DFT results

We ran PBEsol+DMFT at 600 K with a fixed double counting on Cr4GaC2As (space group P63/mmc) (double counting: fixed, bands: pbesol, kelvin: 600) and found that its spectral weight on magnetic ions normalised to the total at the poorer edge of the DMFT energy gap, assigned 0 if there is no gap or a broad band sets it is 0.00 %.